{"compound": "Ti2Ru5GaB2", "space_group": "P4/mbm", "method": "r2SCAN meta-GGA", "volume [Å³ per atom]": 12.5}
{"compound": "VCoGe", "space_group": "Pnma", "method": "r2SCAN meta-GGA", "volume [Å³ per atom]": 13.0}